First-principles data

orthorhombic CrB(100) surface, slab thickness = 4.3 Å
functional: HSE06 hybrid DFT
work function φ: 4.38 eV
expt.: CrB (Cmcm): work function = 3.03 eV (298 K)

CrFeP (space group Pnma)
functional: r2SCAN meta-GGA
remark: without LO-TO splitting
top zone-centre optical mode: 459 1/cm